Computed values

formula; space group; functional; remark; result
Ag₂SiSe₃; P2₁/c, no. 14; HSE06 with spin–orbit coupling; -; "undoped Seebeck coefficient (best conducting, 900 K) -813 μV/K; undoped Seebeck coefficient (second, 900 K) -762 μV/K; undoped Seebeck coefficient (third, 900 K) -850 μV/K"
Mg2HfTiN4; P2/m; HSE06 with spin–orbit coupling; -; undoped Seebeck coefficient (900 K) -223 μV/K
spinel MgSc2Se4; Fd-3m; HSE06 with spin–orbit coupling; -; undoped Seebeck coefficient (900 K) -199 μV/K
Ba3Cd2Sb4; C2/m; HSE06 with spin–orbit coupling; -; "undoped Seebeck coefficient (300 K) -22 μV/K; undoped Seebeck coefficient (600 K) -15 μV/K; undoped Seebeck coefficient (900 K) -15 μV/K"
SrSnTa2O7; I-4m2; HSE06 with spin–orbit coupling; -; undoped Seebeck coefficient (900 K) -353 μV/K
1T-ZrS₂; P3̄m1, no. 164; r2SCAN with spin–orbit coupling; The undoped crystal's own electrons and holes change the coefficient by 10 μV/K or more up to 10¹⁸ per cm³ at 900 K, and the second set's often at heavier doping and lower temperature too. Those values hang on the gap, and on giving electrons and holes the same relaxation time. r2SCAN usually makes a gap too narrow. HSE06 gives these bands a gap of 1.66 eV; "undoped Seebeck coefficient (600 K) -66 μV/K; undoped Seebeck coefficient (900 K) -55 μV/K"
DyAsS; Pnma, no. 62; HSE; -; "undoped Seebeck coefficient (a, 300 K) 98 μV/K; undoped Seebeck coefficient (a, 600 K) 74 μV/K; undoped Seebeck coefficient (a, 900 K) 19 μV/K; undoped Seebeck coefficient (b, 300 K) -126 μV/K; undoped Seebeck coefficient (b, 600 K) -99 μV/K; undoped Seebeck coefficient (b, 900 K) -86 μV/K"
TmBi₂O₄Br; P4/mmm, no. 123; r2SCAN with spin–orbit coupling; -; "undoped Seebeck coefficient (a, 900 K) -660 μV/K; undoped Seebeck coefficient (c, 900 K) -181 μV/K"
C₂H₆Ag₂N₁₂; C2/c, no. 15; HSE06 with spin–orbit coupling; The electrons are so heavy that they may hop rather than move in bands, which the calculation assumes; "undoped Seebeck coefficient (second, 900 K) 376 μV/K; undoped Seebeck coefficient (third, 900 K) 1005 μV/K"
Au₂AsP₂; C2/m, no. 12; HSE06 with spin–orbit coupling; -; "undoped Seebeck coefficient (best conducting, 300 K) -74 μV/K; undoped Seebeck coefficient (best conducting, 600 K) -55 μV/K; undoped Seebeck coefficient (best conducting, 900 K) -41 μV/K; undoped Seebeck coefficient (second, 300 K) 51 μV/K; undoped Seebeck coefficient (second, 600 K) 61 μV/K; undoped Seebeck coefficient (second, 900 K) 71 μV/K"
intermetallic Hf₂Pd₂AlBi; I4̄2d, no. 122; HSE06 with spin–orbit coupling; -; "undoped Seebeck coefficient (300 K) -275 μV/K; undoped Seebeck coefficient (600 K) -143 μV/K; undoped Seebeck coefficient (900 K) -113 μV/K"
GeSe₂; Fdd2, no. 43; r2SCAN with spin–orbit coupling; The holes are so heavy that they may hop rather than move in bands, which the calculation assumes; undoped Seebeck coefficient (900 K) -854 μV/K
half-Heusler MgCuBi; -; r2SCAN with spin–orbit coupling; The undoped crystal's own electrons and holes change the coefficient by 10 μV/K or more up to 10²¹ per cm³ at 300 K, up to 10²¹ at 600 K and up to 10²¹ at 900 K, and the second set's often at heavier doping and lower temperature too. Those values, of which some even have their sign reversed, hang on the overlap, and on giving electrons and holes the same relaxation time. r2SCAN can close a real gap. HSE06 gives these bands no gap; "undoped Seebeck coefficient (300 K) -3 μV/K; undoped Seebeck coefficient (600 K) -7 μV/K; undoped Seebeck coefficient (900 K) -10 μV/K"
NbFeSb; F-43m; r2SCAN with spin–orbit coupling; The undoped crystal's own electrons and holes change the coefficient by 10 μV/K or more up to 10¹⁸ per cm³ at 600 K and up to 10¹⁹ at 900 K, and the second set's often at heavier doping and lower temperature too. Those values, of which some even have their sign reversed, hang on the gap, and on giving electrons and holes the same relaxation time. HSE06 gives these bands a gap of 1.25 eV; "undoped Seebeck coefficient (600 K) -282 μV/K; undoped Seebeck coefficient (900 K) -176 μV/K"
GeSb2Te4; R3m; r2SCAN with spin–orbit coupling; The undoped crystal's own electrons and holes change the coefficient by 10 μV/K or more up to 10¹⁹ per cm³ at 300 K, up to 10²⁰ at 600 K and up to 10²⁰ at 900 K, and the second set's often at heavier doping and lower temperature too. Those values hang on the overlap, and on giving electrons and holes the same relaxation time. r2SCAN can close a real gap. HSE06 gives these bands no gap; "undoped Seebeck coefficient (300 K) 46 μV/K; undoped Seebeck coefficient (600 K) 42 μV/K; undoped Seebeck coefficient (900 K) 25 μV/K"
TaN (tantalum nitride); I4₁md, no. 109; r2SCAN with spin–orbit coupling; The undoped crystal's own electrons and holes change the coefficient by 10 μV/K or more up to 10¹⁸ per cm³ at 600 K and up to 10¹⁹ at 900 K, and the second set's often at heavier doping and lower temperature too. Those values hang on the gap, and on giving electrons and holes the same relaxation time. r2SCAN usually makes a gap too narrow. HSE06 gives these bands a gap of 0.75 eV; "undoped Seebeck coefficient (300 K) 384 μV/K; undoped Seebeck coefficient (600 K) 178 μV/K; undoped Seebeck coefficient (900 K) 106 μV/K"